Computed values

With r2SCAN with HSE06 band edges, we obtain for chlorine on the oxygen site in F1 O17 Pr5 Se3 Si2 in P-1 (2i site at (0.36, 0.67, 0.09)) a unpaired electrons (charge +1) of 0.00, a unpaired electrons (charge 0) of 1 and a unpaired electrons (charge -1) of 0.00.